Computed values

Formula	Space group	Theory	Remark	Result
Ce1 Cl6 K1 V1	P-31c	HSE06	-	theoretical minimum direct energy gap 3.83 eV
F3 O3 Ru2	R-3	HSE06	-	theoretical minimum direct energy gap 1.33 eV
Cd1 Cl6 K4	R-3c	HSE06	-	theoretical minimum direct energy gap 5.66 eV
Mg2 Se1 Te1	I-42d	r²SCAN+rVV10	-	theoretical minimum direct energy gap 3.00 eV; bandgap calculated with spin–orbit coupling (SOC) 2.83 eV
Al4 Sr1 Te7	Pmn21	HSE06	-	theoretical minimum direct energy gap 2.45 eV; bandgap calculated with spin–orbit coupling (SOC) 2.25 eV; theoretical minimum direct band gap with spin-orbit coupling 2.25 eV
C10H18O2	C2	HSE06	-	theoretical minimum direct energy gap 6.02 eV; bandgap calculated with spin–orbit coupling (SOC) 5.95 eV
UCm6O12	R-3	HSE06	-	theoretical minimum direct energy gap 2.66 eV
Ac2 Cs3 Pm1 Se6	C2/m	HSE06	4f levels left out	theoretical minimum direct energy gap 3.19 eV; bandgap calculated with spin–orbit coupling (SOC) 2.83 eV; theoretical minimum direct band gap with spin-orbit coupling 3.05 eV
Hg4CdSe5	I-4m2	HSE06	-	theoretical minimum direct energy gap 0.12 eV; bandgap calculated with spin–orbit coupling (SOC) 0.00 eV
Ag1 F6 Nb1	Fm-3m	HSE06	-	theoretical minimum direct energy gap 4.54 eV
PbPtF6	R-3	r²SCAN+rVV10	-	theoretical minimum direct energy gap 2.98 eV
AgCuHgSiS4	I-4	r2SCAN	-	theoretical minimum direct energy gap 0.62 eV; bandgap calculated with spin–orbit coupling (SOC) 0.59 eV
alpha-YSF	-	HSE06	-	theoretical minimum direct energy gap 2.28 eV; bandgap calculated with spin–orbit coupling (SOC) 2.24 eV
F5 Rb1 Th1	P21/c	HSE06	-	theoretical minimum direct energy gap 9.23 eV
F6 Na1 Rb2 W1	Fm-3m	HSE06	-	theoretical minimum direct energy gap 3.40 eV
Cr1 F8 Mn2 Na1	Cmmm	r²SCAN+U	-	theoretical minimum direct energy gap 2.59 eV
K2 Pd1 Se2	Immm	r²SCAN+rVV10	-	theoretical minimum direct energy gap 1.55 eV
Br1 Cl5 Pt1 Tl2	I4mm	HSE06	-	theoretical minimum direct energy gap 2.43 eV; bandgap calculated with spin–orbit coupling (SOC) 2.30 eV; theoretical minimum direct band gap with spin-orbit coupling 2.39 eV
Cl1 O4 Rb1 S1 Zn1	P21/c	HSE06	-	theoretical minimum direct energy gap 6.60 eV; bandgap calculated with spin–orbit coupling (SOC) 6.56 eV
Bi1 Na1 Te2	Fd-3m	r2SCAN	-	theoretical minimum direct energy gap 1.76 eV; bandgap calculated with spin–orbit coupling (SOC) 0.79 eV
RbUOS2	P21/m	HSE06	-	theoretical minimum direct energy gap 3.08 eV
TlSmGeBr6	P312	HSE06	4f levels left out	theoretical minimum direct energy gap 4.19 eV; bandgap calculated with spin–orbit coupling (SOC) 3.71 eV; theoretical minimum direct band gap with spin-orbit coupling 3.93 eV
K1 O5 Pa1 V1	C2/c	r2SCAN	-	theoretical minimum direct energy gap 0.40 eV; bandgap calculated with spin–orbit coupling (SOC) 0.27 eV
Au1 Cu1 F6 Zn1	C2/c	HSE06	-	theoretical minimum direct energy gap 2.92 eV; bandgap calculated with spin–orbit coupling (SOC) 2.89 eV
Cs2Gd6N2Te7	C2/m	HSE06	-	theoretical minimum direct energy gap 1.47 eV; bandgap calculated with spin–orbit coupling (SOC) 1.27 eV
B1 Cr2 In1 S6	P-1	r²SCAN+rVV10	-	theoretical minimum direct energy gap 1.50 eV
SrPuN2	P63/mmc	r2SCAN	-	theoretical minimum direct energy gap 0.40 eV
Bi1 Nb3 Ni1 O13 Pb3	P1	HSE06	-	theoretical minimum direct energy gap 1.89 eV
K2Ni(H2P2O7)2·2H2O	P-1	HSE06	-	theoretical minimum direct energy gap 6.29 eV
B1 Cs2 K1 P2	C2/m	r²SCAN+rVV10	-	theoretical minimum direct energy gap 2.15 eV
Au1 Ga2 Li1 S4	I-4	HSE06	-	theoretical minimum direct energy gap 2.56 eV; bandgap calculated with spin–orbit coupling (SOC) 2.44 eV; theoretical minimum direct band gap with spin-orbit coupling 2.47 eV
Ba3 Fe1 Nb2 O9	C2/m	r²SCAN+U	-	theoretical minimum direct energy gap 1.66 eV